Ca2AlAsO6 in Fm-3m / r²SCAN / electron band mass 0.35 m_e
CsRbKBi in F-43m / r2SCAN+rVV10 / electron band mass 0.14 m_e
Ba2ScGaSe5 in Cmc21 / r2SCAN+rVV10 / electron band mass 0.31 m_e
Ga2SeSTe in Cc / mTASK / electron band mass 0.50 m_e
willemite (Zn2SiO4) / r²SCAN / electron band mass 0.39 m_e
CaOBr2 in Cm / r²SCAN / electron band mass 0.67 m_e
C5H22B11NSn in P-1 / r2SCAN+rVV10 / electron band mass 6.60 m_e
SnGe3Se4 in Pmn21 / r2SCAN+rVV10 / electron band mass 0.44 m_e
γ-NaBH4 / r²SCAN / electron band mass 0.71 m_e
CuCdAlS3 in Cm / PBEsol+U / electron band mass 0.19 m_e
K3Tb2DyO6 in C2/m / r²SCAN / electron band mass 0.67 m_e
corundum-type In2O3 / HSE06 with spin-orbit coupling where it matters, over all directions / electron band mass 0.21 m_e; vs expt.: In2O3 (Ia-3): electron mass 0.3 m_e (density-of-states)
Rb4Y3SbS8 in R-3m / r2SCAN+rVV10 / electron band mass 0.68 m_e
AuSbSe in Pca2_1 / r2SCAN+rVV10 / electron band mass 0.26 m_e
SrAlSnH in P3m1 / mTASK / electron band mass 0.26 m_e
SrLa2Fe2O7 in I4mm / r2SCAN+U / electron band mass 18.00 m_e